{"formula": "rhombohedral AlB3N3Sb", "sg": "R3m, no. 160", "case": "constrained to the AlB3N3As lattice", "xc": "r²SCAN", "lowest optical phonon at the zone centre (negative if imaginary) [cm⁻¹]": 59.83}
{"formula": "monoclinic ordered Rb0.5Na0.5InBr2", "sg": "P2/m, no. 10", "case": "constrained to the KNaIn2Br4 lattice", "xc": "GGA-PBEsol", "lowest optical phonon at the zone centre (negative if imaginary) [cm⁻¹]": 18.79, "mean electronic relative permittivity": 4.127, "long-wavelength refractive index (mean over directions)": 2.031}
{"formula": "tetragonal ordered Cs0.5Rb0.5HBr2", "sg": "I422, no. 97", "xc": "vdW-DF3-opt2", "lowest optical phonon at the zone centre (negative if imaginary) [cm⁻¹]": 23.27}
{"formula": "MgMn2Se2Te", "sg": "Imm2", "xc": "HSE", "remark": "not the ground state", "lowest optical phonon at the zone centre (negative if imaginary) [cm⁻¹]": 56.79}
{"formula": "tetragonal ordered MnIn0.5Al0.5", "sg": "P4/mmm, no. 123", "case": "constrained to the Mn2InGa lattice", "xc": "HSE", "remark": "doubtful", "lowest optical phonon at the zone centre (negative if imaginary) [cm⁻¹]": 87.60}
{"formula": "monoclinic As2InZn", "sg": "P2/m, no. 10", "xc": "PET-OMat-S (machine-learned potential)", "lowest optical phonon at the zone centre (negative if imaginary) [cm⁻¹]": 33.80}
{"formula": "CaF2-type nickel disilicide", "case": "shear strain of +2.25% between the [110] and [001] directions", "xc": "MACE-MPA-0 (machine-learned potential)", "lowest optical phonon at the zone centre (negative if imaginary) [cm⁻¹]": 256.9}
{"formula": "rhombohedral STi3", "sg": "R-3c, no. 167", "xc": "r²SCAN", "lowest optical phonon at the zone centre (negative if imaginary) [cm⁻¹]": 23.48}
{"formula": "Hf3Zr", "sg": "Cmmm", "xc": "PET-OMat-S (machine-learned potential)", "lowest optical phonon at the zone centre (negative if imaginary) [cm⁻¹]": 51.92}
{"formula": "trigonal Ag2In3", "sg": "P-3m1, no. 164", "xc": "HSEsol", "lowest optical phonon at the zone centre (negative if imaginary) [cm⁻¹]": 54.39}
{"formula": "trigonal ordered Rb0.5K0.5ZnP", "sg": "P-3m1, no. 164", "xc": "optB86b-vdW", "lowest optical phonon at the zone centre (negative if imaginary) [cm⁻¹]": 58.92}
{"formula": "rhombohedral Cd3Te7Zn4", "sg": "R3m, no. 160", "xc": "Stillinger-Weber (force field)", "lowest optical phonon at the zone centre (negative if imaginary) [cm⁻¹]": 20.91}
{"formula": "orthorhombic Ir2MgY2", "sg": "Immm, no. 71", "case": "P = 1.5 GPa", "xc": "GGA-PBEsol", "lowest optical phonon at the zone centre (negative if imaginary) [cm⁻¹]": 95.55}
{"formula": "orthorhombic MoPtTaZn", "sg": "Pmmm, no. 47", "xc": "GGA-PBEsol", "lowest optical phonon at the zone centre (negative if imaginary) [cm⁻¹]": 82.36, "electron-phonon coupling constant λ": 0.546, "electrons' mean free path at 300 K [nm]": 4.381}
{"formula": "tetragonal ErOSn", "sg": "P4/nmm, no. 129", "xc": "MACE-MPA-0 (machine-learned potential)", "lowest optical phonon at the zone centre (negative if imaginary) [cm⁻¹]": 12.00}
{"formula": "rhombohedral Ni3O6Pt", "sg": "R3, no. 146", "xc": "HSE", "lowest optical phonon at the zone centre (negative if imaginary) [cm⁻¹]": 186.7}